Simulation summary

When Ni2MnTe3 (P6_3/mmc, No. 194) is calculated with r²SCAN, the total magnetic moment per formula unit is 0.00 μB. We ran r²SCAN on Zr2CO (C2/c, No. 15) and found that its net magnetic moment per formula unit is 0.00 μB. When Li2MnCl4 (Fd-3m, No. 227) is calculated with r2SCAN+U, the net moment per formula unit is 0.00 μB. When Mg2OsH6 (P-3m1) is calculated with r²SCAN, the net moment per formula unit is 0.00 μB.